Calculated properties

r2SCAN+rVV10 run on Rb₆AuBr₅ (space group C2/m) finished: d_NN(Rb–Br) = 3.41 Å, d_NN(Rb–Au) = 3.44 Å
r2SCAN+rVV10 run on La₄Se₃S (space group Cmmm) finished: d_NN(La–S) = 2.93 Å, d_NN(La–Se) = 3.02 Å
r2SCAN meta-GGA run on Ho₃NiGe₂ (space group Pnma) finished: d_NN(Ni–Ge) = 2.48 Å, d_NN(Ho–Ni) = 2.77 Å
r2SCAN meta-GGA run on Y2GaGe (space group Amm2) finished: d_NN(Ga–Ge) = 2.60 Å, d_NN(Y–Ga) = 3.01 Å, d_NN(Y–Ge) = 3.02 Å
r2SCAN+U run on InPu2Br6 (space group P-31m) finished: d_NN(Pu–Br) = 2.96 Å, d_NN(In–Br) = 3.32 Å
r2SCAN meta-GGA run on SmCuSi (space group P6₃/mmc) finished: d_NN(Cu–Si) = 2.39 Å, d_NN(Sm–Cu) = 3.10 Å
r2SCAN meta-GGA run on SrLa₅In₃ (space group P-62m) finished: d_NN(La–In) = 3.25 Å, distance between nearest lanthanum atoms = 3.25 Å, distance between nearest strontium atoms = 3.54 Å
r2SCAN meta-GGA run on DyMgAg (space group P-62m) finished: d_NN(Mg–Ag) = 2.79 Å, d_NN(Dy–Ag) = 3.10 Å